DFT results

Crystal; Symmetry; Theory; Unit cell volume (Z = 1) [Å³]; Volume per atom [Å³]
1T-PtSe2; P-3m1; PBE+D3(BJ); 59.20; 19.73